DFT results

r2SCAN meta-GGA predicts that ZrTi2Ga5 (I4/mmm) has an incompressibility of 116 GPa. r²SCAN+rVV10 predicts that AgCoTe2 (R-3m) has an Im ε_inter at ħω = 0.5 eV of 2.4, an Im ε_inter at ħω = 0.75 eV of 0.62, an Im ε_inter at ħω = 1 eV of 6.8, an Im ε_inter at ħω = 1.25 eV of 13, an Im ε_inter at ħω = 1.5 eV of 11 and an Im ε_inter at ħω = 2 eV of 15. r2SCAN meta-GGA predicts that Cu5Au6Ga (P2/m) has an incompressibility of 152 GPa. r2SCAN meta-GGA predicts that ScHfFe2Al4 (Pm) has an orbital-resolved DOS at E_F for Sc 3d (eV⁻¹ per Sc atom) of 0.59, an orbital-resolved DOS at E_F for Hf 5d (eV⁻¹ per Hf atom) of 0.59, an orbital-resolved DOS at E_F for Fe 3d (eV⁻¹ per Fe atom) of 0.84 and an orbital-resolved DOS at E_F for Al 3p (eV⁻¹ per Al atom) of 0.21. r²SCAN+U gives BaMgMnF7 (P21/c) an electric field gradient (EFG) V_zz at barium nuclei of -7.05 ×10²¹ V/m², a (V_xx − V_yy)/V_zz at the Ba site of 0.67, a Ba NQCC (absolute value) of 40.2 MHz, a highest pure quadrupole resonance frequency of barium of 21.6 MHz, an electric field gradient (EFG) V_zz at magnesium nuclei of 0.95 ×10²¹ V/m² and a (V_xx − V_yy)/V_zz at the Mg site of 0.62. r2SCAN meta-GGA predicts that Fe2IrGa (F-43m) has a modulus of rigidity (G) of 49 GPa. PBEsol+U predicts that Ba2UCoO6 (Fm-3m) has an average volume per atom of 14.4 Å³ per atom. DFT (PBEsol) gives ThCr2Si2-type BaPd2As2 (I4/mmm) (under an applied pressure of 1.5 GPa) an average volume per atom of 20.2 Å³ per atom. r²SCAN+SOC gives BaMnRuAs2 (I-4m2) a total spin magnetisation (μ₀M_spin) of 0.28 T. HSE06+SOC gives the interface of CdxMg1−xS (x = 0.5625) with Al0.1875Ga0.8125As0.75P0.25, pseudomorphic on Ge(110) a valence band offset of Cd0.5625Mg0.4375S with respect to Al0.1875Ga0.8125As0.75P0.25 of -1.689 eV, a calculated bandgap of Cd0.5625Mg0.4375S of 2.959 eV and a calculated bandgap of Al0.1875Ga0.8125As0.75P0.25 of 1.697 eV. r2SCAN meta-GGA gives Zr3NiPdAuZn3 (P-6) a bare intraband plasma frequency ħω_p of 3.11 eV, a minimum unscreened plasma energy over polarizations of 2.14 eV, a lowest plasmon excitation energy of 13.66 eV, a LSPR quality factor −ε′/ε″ (λ = 633 nm) of 0.03, a solar absorptivity of the opaque material of 42 % and a visible transmittance T_vis at a film thickness of 10 nm of 18 %. r²SCAN+rVV10 predicts that Ba6HgTe3I2 (C2/m) has an average volume per atom of 43.0 Å³ per atom.